Computed values

| crystal | method | remark | result |
|---|---|---|---|
| hexagonal BN(0001)/Sc2Si2O7(110) | r²SCAN+rVV10 | - | W_sep 0.313 J m-2; closest atomic contact across the interface 3.00 Å; interface dipole potential step ΔV -0.188 eV |
| cubic GaN(111)A/ScCl3(0001) | r²SCAN+rVV10 | - | W_sep 1.27 J m-2; closest atomic contact across the interface 2.03 Å; interface dipole potential step ΔV -1.23 eV |
| AlP(110)/GdTaO4(010), fit 2 | r²SCAN+rVV10 | - | W_sep 0.881 J m-2; closest atomic contact across the interface 1.85 Å; interface dipole potential step ΔV 1.42 eV |
| YMg(110)/tetragonal PbTiO3(100) | r²SCAN+rVV10 | this method failed a lab check: work of separation | W_sep 2.54 J m-2 |